Computed values

We ran HSE06+D3 on tetragonal BiInF₈ in I4/m and found that its conventional cell volume is 460.0 Å³, its number of formula units Z is 2 and its volume per atom is 23.00 Å³. We ran SG4 on ZrPtNiZn in Imm2 and found that its volume of the conventional unit cell is 120.6 Å³, its number of atoms in the cell is 8 and its volume per atom is 15.07 Å³. When hexagonal FrYTe₂ in P6₃/mmc is calculated with PET-MAD-S 1.6 (machine-learned potential), the unit cell volume is 323.8 Å³ and the number of formula units Z is 2. When hexagonal Os in P6₃/mmc is calculated with MACE-MPA-0 (machine-learned potential), the volume of the conventional unit cell (2 atoms) is 28.48 Å³. We ran HSE06 on monoclinic KNa₈V₃O₃S₉ in P2₁ and found that its unit cell volume (Z = 2) is 1062 Å³. When tetragonal ZrNbO₄ in I4₁md is calculated with r2SCAN, the unit cell volume is 297.6 Å³ and the number of formula units Z is 4. We ran r2SCAN on C14 VBe2 in P63/mmc and found that its unit cell volume (12 atoms) is 116.3 Å³. We ran r²SCAN+D4 on cubic CuAl₃ in Pm-3m and found that its volume of the unit cell (Z = 1) is 57.91 Å³ and its volume per atom is 14.48 Å³. We ran r²SCAN+U on NaV2O4 in C2/c and found that its unit-cell volume (28 atoms) is 332.6 Å³ and its volume per atom is 11.88 Å³. We ran MACE-MPA-0 (machine-learned potential) on tetragonal CsKTe in P4₂/mmc and found that its cell volume V (Z = 2) is 320.9 Å³. When BeFe2O4 in Pnma is calculated with r²SCAN+U, the unit cell volume (Z = 4) is 264.3 Å³. When monoclinic K₆H₄ClF in C2/m is calculated with PET-MAD-S 1.6 (machine-learned potential), the unit cell volume (24 atoms) is 560.9 Å³.